At the r2SCAN+rVV10 level, triclinic C20H17NO8S2 (space group #1) shows an effective electron mass along a direction 2° from [010] of 9.5 mₑ. According to r²SCAN, rhombohedral YCmO4 (space group #166) has a reflectance dip wavelength of 460 nm and a reflectance at the dip minimum of 12 %.